First-principles data

| Formula | Functional | Result |
|---|---|---|
| ScAl3N4(010) (Cm) [wurtzite (11-20)] with a LaZn(110) (Pm-3m) overlayer | r2SCAN+rVV10 | minimum distance across the interface d_min 2.08 Å; interfacial dipole shift 0.17 eV |
| Fm-3m Cu(111) on P63/mmc InGaO3(0001) | r2SCAN+rVV10 | minimum distance across the interface d_min 1.96 Å; interfacial dipole shift 0.465 eV |
| MgO(100) (Fm-3m) with a TaN(10-10) (P-6m2) overlayer | r2SCAN+rVV10 | minimum distance across the interface d_min 2.06 Å; interfacial dipole shift 1.99 eV |
| RbBr(100) (Fm-3m) with a NiAl(110) (Pm-3m) overlayer | r2SCAN+rVV10 | minimum distance across the interface d_min 2.98 Å; interfacial dipole shift 1.11 eV |
| I4/mmm MoSi2(001) on Pmc21 ScAlN2(010) [wurtzite (10-10)] | r2SCAN+rVV10 | minimum distance across the interface d_min 1.83 Å; interfacial dipole shift 3.10 eV |
| ZrSiO4(100) (I41/amd) with a NbO(110) (Pm-3m) overlayer | r2SCAN+rVV10 | minimum distance across the interface d_min 2.10 Å; interfacial dipole shift -1.12 eV |
| TiC(100) (Fm-3m) with a TaP(001) (I41md) overlayer | r2SCAN+rVV10 | minimum distance across the interface d_min 2.13 Å |
| Fm-3m TiC(100) on I4/mmm Sr4P2O(001) | r2SCAN+rVV10 | minimum distance across the interface d_min 2.83 Å; interfacial dipole shift 1.36 eV |
| TbN(100) (Fm-3m) with an Ag(111) (Fm-3m) overlayer | r2SCAN+rVV10 | minimum distance across the interface d_min 2.45 Å; interfacial dipole shift 1.61 eV |
| AlGaAs2(001) (P-4m2) [zincblende (100)] with a Ni(100) (Fm-3m) overlayer | r2SCAN+rVV10 | minimum distance across the interface d_min 2.30 Å; interfacial dipole shift 0.398 eV |
| P63/mmc Pt2B(0001) on Fd-3m Si(111) | r2SCAN+rVV10 | minimum distance across the interface d_min 2.37 Å |
| P63/mmc Hf(10-11) on I-4 Cu2ZnSnSe4(100) | r2SCAN+rVV10 | minimum distance across the interface d_min 2.57 Å; interfacial dipole shift -1.28 eV |
| P-6m2 MoP(10-10) on Im-3 IrP3(110) | r2SCAN+rVV10 | minimum distance across the interface d_min 2.22 Å; interfacial dipole shift 1.05 eV |
| I4/mcm Mo5Si3(110) on P-3m1 BaMg2Sb2(0001) | r2SCAN+rVV10 | minimum distance across the interface d_min 2.63 Å; interfacial dipole shift 1.08 eV |
| Mg3BN3(10-10) (P63/mmc) with a Ta(110) (Im-3m) overlayer | r2SCAN+rVV10 | minimum distance across the interface d_min 1.94 Å; interfacial dipole shift 2.25 eV |
| Cu3NbSe4(100) (P-43m) with a VN(100) (Fm-3m) overlayer | r2SCAN+rVV10 | minimum distance across the interface d_min 1.89 Å |